| Compound | Space group | Method | Mean Bader charge (Y) [e] | Mean Bader charge (Pd) [e] | Mean Bader charge (Au) [e] |
|---|---|---|---|---|---|
| orthorhombic YPd4Au3 | Pmma | r²SCAN | 1.79 | -0.22 | -0.31 |